{"compound": "strontium gallate (SrGa2O4)", "space_group": "P2_1, no. 4", "method": "r²SCAN", "energy above the ground-state hull [meV per atom]": 7, "cohesion energy [eV per atom]": 5.14, "ρ [g/cm^3]": 4.78}
{"compound": "Ca2CePuN4 (calcium cerium plutonium nitride)", "space_group": "P2/m, no. 10", "method": "r²SCAN", "energy above the ground-state hull [meV per atom]": 0.0, "cohesion energy [eV per atom]": 5.31, "ρ [g/cm^3]": 7.02, "DFT+SOC formation energy [eV per atom]": -1.515}
{"compound": "C5H12MnN2O9", "space_group": "P-1", "method": "r²SCAN+U+rVV10", "energy above the ground-state hull [meV per atom]": 111, "ρ [g/cm^3]": 1.87}
{"compound": "potassium sulfocyanate (KSCN)", "space_group": "Pbcm, no. 57", "method": "r²SCAN", "energy above the ground-state hull [meV per atom]": 34, "cohesion energy [eV per atom]": 4.58, "ρ [g/cm^3]": 1.92, "experiment": "density = 1.89 g/cm³ (orthorhombic)"}
{"compound": "Rb3Bi2ScSe6 (rubidium bismuth scandium selenide)", "space_group": "C2/m, no. 12", "method": "r²SCAN+rVV10", "energy above the ground-state hull [meV per atom]": 3, "cohesion energy [eV per atom]": 3.56, "ρ [g/cm^3]": 5.48, "DFT+SOC formation energy [eV per atom]": -1.178}
{"compound": "BaCaAgF7 (barium calcium silver fluoride)", "space_group": "P2_1/c, no. 14", "method": "r²SCAN", "energy above the ground-state hull [meV per atom]": 48, "cohesion energy [eV per atom]": 4.30, "ρ [g/cm^3]": 4.64}
{"compound": "MgCoSi2O6", "space_group": "Pbca", "method": "r²SCAN+U", "energy above the ground-state hull [meV per atom]": 0.0, "ρ [g/cm^3]": 3.72}
{"compound": "Fe2MgSbO6", "space_group": "P1, no. 1", "method": "r²SCAN+U", "energy above the ground-state hull [meV per atom]": 43, "ρ [g/cm^3]": 5.43, "DFT+SOC formation energy [eV per atom]": -1.928}
{"compound": "Tl3Bi2NpTe6", "space_group": "C2/m", "method": "r²SCAN+rVV10", "energy above the ground-state hull [meV per atom]": 8, "cohesion energy [eV per atom]": 3.24, "ρ [g/cm^3]": 8.00, "DFT+SOC formation energy [eV per atom]": -0.474}
{"compound": "MgHgSe2O8", "space_group": "C2/m, no. 12", "method": "r²SCAN", "energy above the ground-state hull [meV per atom]": 0.0, "cohesion energy [eV per atom]": 3.59, "ρ [g/cm^3]": 5.05, "DFT+SOC formation energy [eV per atom]": -1.083}
{"compound": "AgCd2B2O6", "space_group": "P-1, no. 2", "method": "r²SCAN", "energy above the ground-state hull [meV per atom]": 50, "cohesion energy [eV per atom]": 4.79, "ρ [g/cm^3]": 5.74}
{"compound": "MgScMoO4", "space_group": "Imma", "method": "r²SCAN+U", "energy above the ground-state hull [meV per atom]": 13, "ρ [g/cm^3]": 4.54}
{"compound": "C3H5ClN2O", "space_group": "P21/c", "method": "r²SCAN+rVV10", "energy above the ground-state hull [meV per atom]": 346, "cohesion energy [eV per atom]": 4.29, "ρ [g/cm^3]": 1.65}
{"compound": "Na3Cd2RuO6", "space_group": "C2/m", "method": "r²SCAN", "energy above the ground-state hull [meV per atom]": 12, "cohesion energy [eV per atom]": 3.86, "ρ [g/cm^3]": 5.53}
{"compound": "Cu2(SeO3)2·H2O", "space_group": "P2_1/c, no. 14", "method": "r²SCAN+U", "energy above the ground-state hull [meV per atom]": 0.0, "ρ [g/cm^3]": 4.29}
{"compound": "C3H12N12O3", "space_group": "P-1, no. 2", "method": "r²SCAN+rVV10", "energy above the ground-state hull [meV per atom]": 450, "cohesion energy [eV per atom]": 3.93, "ρ [g/cm^3]": 1.71}
{"compound": "TmErO2Se", "space_group": "P2_1/m, no. 11", "method": "r²SCAN", "remark": "4f levels left out", "energy above the ground-state hull [meV per atom]": 0.0, "ρ [g/cm^3]": 8.38}
{"compound": "C15H15Cl2N5OPd", "space_group": "P-1, no. 2", "method": "r²SCAN+rVV10", "energy above the ground-state hull [meV per atom]": 260, "cohesion energy [eV per atom]": 4.85, "ρ [g/cm^3]": 1.84}
{"compound": "C6H6FeN3O2S", "space_group": "P-1, no. 2", "method": "r²SCAN+rVV10", "energy above the ground-state hull [meV per atom]": 400, "cohesion energy [eV per atom]": 4.74, "ρ [g/cm^3]": 1.94}
{"compound": "Mg2Hg2SF6", "space_group": "Fd-3m", "method": "r²SCAN", "energy above the ground-state hull [meV per atom]": 0.0, "cohesion energy [eV per atom]": 3.76, "ρ [g/cm^3]": 6.45, "DFT+SOC formation energy [eV per atom]": -2.619}
{"compound": "C16H12N2O", "space_group": "P-1, no. 2", "method": "r²SCAN+rVV10", "energy above the ground-state hull [meV per atom]": 333, "cohesion energy [eV per atom]": 5.19, "ρ [g/cm^3]": 1.39}
{"compound": "TlCeCu2Cl8", "space_group": "Cmmm", "method": "r²SCAN+U", "energy above the ground-state hull [meV per atom]": 135, "ρ [g/cm^3]": 3.59}
{"compound": "RbGdCl4", "space_group": "P2/c", "method": "r²SCAN+rVV10", "energy above the ground-state hull [meV per atom]": 63, "cohesion energy [eV per atom]": 4.27, "ρ [g/cm^3]": 3.36}
{"compound": "C10H10BrClN2OS", "space_group": "P-1, no. 2", "method": "r²SCAN+rVV10", "energy above the ground-state hull [meV per atom]": 272, "cohesion energy [eV per atom]": 4.72, "ρ [g/cm^3]": 1.84}
{"compound": "BaPdSeO6", "space_group": "P312", "method": "r²SCAN", "energy above the ground-state hull [meV per atom]": 113, "cohesion energy [eV per atom]": 4.14, "ρ [g/cm^3]": 5.41}
{"compound": "OsC3O3I2", "space_group": "C2/m, no. 12", "method": "r²SCAN+rVV10", "energy above the ground-state hull [meV per atom]": 39, "cohesion energy [eV per atom]": 5.45, "ρ [g/cm^3]": 4.55, "DFT+SOC formation energy [eV per atom]": -0.644}
{"compound": "CsNaPtSb2 (cesium sodium platinum antimonide)", "space_group": "Cmcm, no. 63", "method": "r²SCAN+rVV10", "energy above the ground-state hull [meV per atom]": 36, "cohesion energy [eV per atom]": 3.27, "ρ [g/cm^3]": 6.32, "DFT+SOC formation energy [eV per atom]": -0.530}
{"compound": "Ba5Ru2O10 (barium ruthenium oxide)", "space_group": "C222_1, no. 20", "method": "r²SCAN", "energy above the ground-state hull [meV per atom]": 0.0, "cohesion energy [eV per atom]": 5.37, "ρ [g/cm^3]": 6.29}
{"compound": "Ba2AuP (barium gold phosphide)", "space_group": "R3m, no. 160", "method": "r²SCAN+rVV10", "energy above the ground-state hull [meV per atom]": 102, "cohesion energy [eV per atom]": 3.95, "ρ [g/cm^3]": 5.81, "DFT+SOC formation energy [eV per atom]": -0.965}
{"compound": "PbMn5Br12 (lead manganese bromide)", "space_group": "C2/m, no. 12", "method": "r²SCAN+U+rVV10", "energy above the ground-state hull [meV per atom]": 19, "ρ [g/cm^3]": 4.70, "DFT+SOC formation energy [eV per atom]": -1.187}
{"compound": "NaSn2F5 (sodium tin fluoride)", "space_group": "P4_2/nbc, no. 133", "method": "r²SCAN", "energy above the ground-state hull [meV per atom]": 0.0, "cohesion energy [eV per atom]": 4.08, "ρ [g/cm^3]": 4.29, "DFT+SOC formation energy [eV per atom]": -2.576, "experiment": "NaSn2F5 (tetragonal): density = 4.24 g/cm³ (293 K)"}
{"compound": "Rb2CaThTe4 (rubidium calcium thorium telluride)", "space_group": "P2/m, no. 10", "method": "r²SCAN+rVV10", "energy above the ground-state hull [meV per atom]": 0.0, "cohesion energy [eV per atom]": 4.11, "ρ [g/cm^3]": 5.10, "DFT+SOC formation energy [eV per atom]": -1.573}